non-crystalline Zr–Ba–O (23.1 at.% Zr, 15.4 at.% Ba and 61.5 at.% O) | r²SCAN+rVV10 (remark: a learned potential made the glass) | Cahill-Pohl minimum thermal conductivity at 300 K 0.74 W/(m K) | Cahill-Pohl minimum thermal conductivity at high temperature 0.80 W/(m K) | longitudinal speed of sound 4.60 km/s | transverse speed of sound 2.29 km/s
non-crystalline GeSbSe (atomic ratio Ge:Sb:Se = 11:25:64) | r²SCAN+rVV10 (remark: a learned potential made the glass; its conductivities tend to be high) | Cahill-Pohl minimum thermal conductivity at 300 K 0.25 W/(m K) | Cahill-Pohl minimum thermal conductivity at high temperature 0.26 W/(m K) | longitudinal speed of sound 2.20 km/s | transverse speed of sound 1.17 km/s